Calculated properties

AsBiCu2Rb4 in #38; r2SCAN+rVV10; principal EFG component Vzz at the Cu site -8.04 ×10²¹ V/m²; copper electric field gradient (EFG) asymmetry parameter 0.09; magnitude of CQ(Cu) 42.7 MHz; frequency of the uppermost Cu NQR line 21.4 MHz; principal EFG component Vzz at the Bi site -6.88 ×10²¹ V/m²; bismuth electric field gradient (EFG) asymmetry parameter 0.73